formula  symmetry  theory  AMSET hole drift mobility at T = 900 K [cm²/(V s)]  (S²σ)_max for hole doping (AMSET, T = 900 K) [μW/(cm K²)]  p-type Seebeck coefficient S (10¹⁹ cm⁻³, 900 K, AMSET) [μV K⁻¹]  ZT_max (p-type, T = 900 K, κph assumed)  hole drift mobility along the second-best axis at T = 900 K from AMSET [cm²/(V s)]  intrinsic hole–polar-phonon scattering rate at 900 K [per ps]
LiCuIn₂Te₄  No. 82  AMSET without the carriers' screening of phonons (r2SCAN's bands fitted to HSE06's, with spin-orbit coupling)  23  18.8  430  1.00  22  114.3